DFT results

crystal  space group  method  result
Sc8IrAl2  Immm, no. 71  DFT (r2SCAN)  average partial charge on scandium by Bader partitioning 1.15 e; average partial charge on iridium by Bader partitioning -3.80 e; average partial charge on aluminum by Bader partitioning -2.70 e
Ag3US4  P2/c  r2SCAN shifted to the HSE06 gap  static refractive index n(0) 3.38; high-frequency dielectric constant 11.4; RI at 589 nm 3.12; Δn (long-wavelength limit) 0.334; birefringence (λ = 589 nm) 0.251; direct optical absorption onset E_onset at 1 μm⁻¹ 0.97 eV